- Cd$_2$K$_2$SSe$_2$ [C2/m, #12]: r²SCAN volume 29.8 Å³/atom
- SnHgNa$_2$Te$_4$ [C2, #5]: r²SCAN+rVV10 field gradient Vzz (Sn) 4.35 ×10²¹ V/m², field gradient's asymmetry (Sn) 0.05
- C$_6$H$_{15}$N$_3$O$_7$ [P2$_1$, #4]: r²SCAN+rVV10 shifted to the HSE06 gap refractive index at long wavelengths 1.57, electronic permittivity 2.47, refractive index at 589 nm 1.58, birefringence at long wavelengths 0.105, birefringence at 589 nm 0.111, Abbe number 60
- GaSeF [Pnnm, #58]: r²SCAN+rVV10 field gradient Vzz (Ga) -3.13 ×10²¹ V/m², field gradient's asymmetry (Ga) 0.09, quadrupole coupling size (Ga) 12.9 MHz, highest NQR line (Ga) 6.48 MHz, field gradient Vzz (Se) -13.4 ×10²¹ V/m², field gradient's asymmetry (Se) 0.21
- SnSrLi$_2$Se$_4$ [I$\bar{4}$2m, #121]: r²SCAN+rVV10 volume 25.2 Å³/atom
- Sn$_8$PtLa$_4$ [Pmm2, #25]: r²SCAN plasma frequency 3.31 eV, rms Fermi velocity 5.85 ×10⁵ m/s, resistivity times mean free path 27.8 ×10⁻¹⁶ Ω m², lowest plasma frequency 1.37 eV, highest plasma frequency 4.24 eV, resistivity times mean free path along best axis 17.6 ×10⁻¹⁶ Ω m²
- InBaGeH [P3m1, #156]: PBEsol+SOC calculated smallest direct gap 0.172 eV
- cubic TiRu(100) on top of monoclinic La$_2$SiO$_5$(010): r²SCAN+rVV10 shortest distance across 1.92 Å, interface dipole 2.29 eV
- amorphous W76Al18Nb6: r²SCAN (remark: a learned potential made the glass; some cells are partly ordered; this method failed its lab check) total thermal conductivity (100 K) 1.91 W/(m K), total thermal conductivity (150 K) 2.70 W/(m K), total thermal conductivity (200 K) 3.46 W/(m K), total thermal conductivity (250 K) 4.22 W/(m K), total thermal conductivity (400 K) 6.53 W/(m K), total thermal conductivity (500 K) 8.14 W/(m K)
- Tm$_2$TbCs$_3$Te$_6$ [C2/m, #12]: r²SCAN+rVV10 shifted to the HSE06 gap refractive index at 589 nm (perpendicular to the ab plane) 2.61, refractive index at 589 nm (along b) 2.80, refractive index at 589 nm (along a) 2.80
- RuCa$_6$Sr$_2$ [Fm$\bar{3}$m, #225]: r²SCAN elastic constant (C11) 21.6 GPa, elastic constant (C12) 13.2 GPa, elastic constant (C44) 10.8 GPa
- CaCrO2Br [C2/m]: r²SCAN+U shifted to the HSE06 gap refractive index at 589 nm (at 4° from c) 1.94, refractive index at 589 nm (along b) 1.99, refractive index at 589 nm (nearly perpendicular to the bc plane) 1.99